DFT results

- rhombohedral MnFe$_2$TiO$_6$ (manganese iron titanium oxide) (R3, #146): r2SCANh max. atomic moment 3.96 μ_B, magnetic polarization J 0.57 T, energy change from FM to the most stable non-FM ordering -163 meV per magnetic atom
- monoclinic ZnWO$_4$, -1% [010] uniaxial strain: TASK calculated VBM–CBM gap 3.81 eV
- rhombohedral PuCl$_6$ (plutonium chloride) (R$\bar{3}$, #148): r2SCAN+rVV10 zz component of the Cl electric-field-gradient tensor in its principal axis system 9.23 ×10²¹ V/m², chlorine electric field gradient (EFG) asymmetry parameter 0.39, Cl NQCC (absolute value) 18.2 MHz, highest Cl NQR frequency 9.34 MHz
- trigonal BaAg$_2$S$_2$ (barium silver sulfide) (P$\bar{3}$m1, #164), electron transport: HSE06 + SOC maximum PF/τ at room temperature 1.9 ×10¹⁰ W/(m K² s), maximum PF/τ at 600 K 5.1 ×10¹⁰ W/(m K² s), maximum PF/τ at 900 K 9.2 ×10¹⁰ W/(m K² s)
- Nb$_{1.5}$Zr$_{1.5}$Zn$_3$N (Fd$\bar{3}$m, #227), substitutionally disordered alloy: r2SCAN ΔH$_f$ -0.72 eV atom⁻¹
- orthorhombic Li$_5$NiCl$_8$ (lithium nickel chloride) (Cmmm, #65): r2SCAN+U Weiss constant θ 4.6 K
- rhombohedral Gd$_6$MoO$_{12}$ (gadolinium molybdenum oxide) (R$\bar{3}$, #148): r2SCAN rms vibrational amplitude of gadolinium along a single axis at T = 298 K 0.069 Å, rms vibrational amplitude of molybdenum along a single axis at T = 298 K 0.060 Å, rms vibrational amplitude of oxygen along a single axis at T = 298 K 0.082 Å
- triclinic Na$_4$TeO$_5$ (P$\bar{1}$, #2): r2SCAN ΔH$_f$ -1.70 eV atom⁻¹
- tetragonal FeTaMoO$_6$ (iron tantalum molybdenum oxide) (P4$_2$nm, #102): r2SCAN+U mean local plus induced spin moment per Fe atom 4 μ_B, mean local plus induced spin moment per Mo atom 1 μ_B
- orthorhombic intermetallic Ir$_5$CuZn$_6$ (Cmmm, #65): r2SCAN width of the hyperbolic frequency range 0.00 eV, average imaginary part of the interband relative permittivity (800–2500 nm) 32
- Ta5Fe (P4/mmm): r2SCAN NN Ta–Fe separation 2.71 Å, minimum Ta–Ta interatomic distance 2.83 Å
- hexagonal Ga$_2$P$_3$O$_9$F$_3$ (P6$_3$/m, #176), hole transport: HSE06 + SOC (remark: The holes are so heavy that they may hop rather than move in bands, which the calculation assumes) thermoelectric power at 900 K and a carrier density of 1e+18 cm⁻³ 884 μV K⁻¹, thermoelectric power at 900 K and a carrier density of 1e+19 cm⁻³ 686 μV K⁻¹, thermoelectric power at 900 K and a carrier density of 1e+20 cm⁻³ 488 μV K⁻¹, thermoelectric power at 900 K and a carrier density of 1e+21 cm⁻³ 290 μV K⁻¹
- rhombohedral Be$_4$B$_6$O$_{13}$ (R3m, #160): HSE06 volume 7.7 Å³/atom
- orthorhombic intermetallic Ni$_3$Cu (Pmm2, #25): r2SCAN D(E) averaged from about 0.4 eV below to about 0.4 eV above E$_F$ 1.093 states/eV per atom, spin polarisation of the electronic states near the Fermi level -69.99 %, largest local spin magnetic moment μ$_{spin}$ 0.723 μ_B
- tetragonal MnS (manganese sulfide) (P4$_2$/mnm, #136): mTASK net magnetic moment μ 0.00 μB per atom
- tetragonal intermetallic Fe$_4$Co$_5$ (I4/mmm, #139), (110) slab: r2SCAN E$_{surf}$ 2.47 J m-2
- YCd3 (Fm-3m): r2SCAN CIE 1976 lightness 81, redness (a*) 0.00, b* value 0.00, C* value in CIELAB color space 0.00
- monoclinic LaBi$_3$Se$_6$ (lanthanum bismuth selenide) (P2$_1$/m, #11), Se self-interstitial (Se$_{i}$): HSE06 (remark: further charges may be stable) ε(0/2-) − E$_v$ 1.28 eV, E$_c$ − ε(0/2-) 0.30 eV
- rhombohedral ZnInGaO$_4$ (zinc indium gallium oxide) (R3m, #160), neutral In vacancy (VIn), In-rich: r2SCAN formation energy without structural relaxation 11.07 eV
- tetragonal intermetallic Ta$_2$Ru (I4/mmm, #139): r2SCAN volume scaling exponent of the magnetic moment 6.34
- monoclinic SrTeO$_3$ (P2$_1$/c, #14), (10$\bar{1}$) slab, terminated by O over O and O, from the bulk band edges: r2SCAN surface ionization potential (IP) 6.47 eV
- orthorhombic AlPSe$_4$ (I222, #23), 300 K: r2SCAN+rVV10 median speed of heat-carrying phonons along the lowest-κ direction 1.1 km/s, median lifetime of heat-carrying phonons along the direction of lowest thermal conductivity 8.9 ps
- MgCdSi2As4 (I-4): r2SCAN maximum longitudinal piezoelectric coefficient e$_{33}$* 0.11 C m⁻², maximum d$_{33}$ over all directions 1.3 pC/N, maximum shear piezoelectric charge constant 2.4 pC/N, magnitude of the hydrostatic piezoelectric strain constant 0.0 pC/N, largest longitudinal piezoelectric voltage constant 11.7 mV m/N, largest squared thickness coupling factor 0.1 %
- Rb3CeAc2Te6 (C2/m): r2SCAN+rVV10 average Bader volume per Rb atom 30.4 Å³, average Bader volume per Ce atom 23.4 Å³, average Bader volume per Ac atom 27.8 Å³, average Bader volume per Te atom 55.4 Å³
- monoclinic C$_4$H$_5$LiO$_6$ (P2$_1$, #4): r2SCAN+rVV10 VB1–VB2 splitting 0.00 eV
- tetragonal intermetallic Re$_2$WNi$_{12}$ (I4/m, #87): PBEsol ΔH$_f$ -0.10 eV atom⁻¹
- tetragonal intermetallic CaLuZn (I4mm, #107): HSE06 ΔH$_f$ -0.14 eV atom⁻¹
- YAl7N8 (Cm), Y vacancy, in the growth that favours it most: r2SCAN with HSE06 band edges E$_{form}$ at the VBM (q = +3) 1.67 eV, E$_{form}$ at the VBM (q = +2) 3.50 eV, E$_{form}$ at the VBM (q = 0) 4.61 eV, E$_{form}$ at the VBM (q = -1) 6.76 eV, E$_{form}$ at the VBM (q = -2) 9.33 eV, E$_{form}$ at the VBM (q = -3) 12.42 eV
- tetragonal intermetallic Ti$_2$MoAl (P4/mmm, #123), (110) slab, d$_{slab}$ = 6.8 Å: HSE06 workfunction 4.62 eV
- trigonal intermetallic Co$_2$Al (P$\bar{3}$m1, #164): r2SCAN elastic shear modulus 108 GPa, Young's modulus (Y) 269 GPa, Poisson coefficient 0.25, mass per unit volume 7.00 g/cm3, modulus of hydrostatic compression 177 GPa, universal elastic anisotropy index 0.81
- rhombohedral Rb$_2$KMg$_3$H$_9$ (rubidium potassium magnesium hydride) (R$\bar{3}$m, #166): r2SCAN VB1–VB2 splitting 0.49 eV
- tetragonal CuMgInF$_6$ (copper magnesium indium fluoride) (P4$_2$nm, #102): r2SCAN reflectance at 450 nm 3 %, reflectance at 550 nm 3 %, reflectance at 633 nm 6 %, reflectance at 650 nm 6 %